At the r2SCAN with HSE06 band edges level, the GaSb(001)/CaPb3 interface (remark: this method failed its lab check) shows an n-type SBH of 0.17 eV and a p-type SBH of 0.37 eV.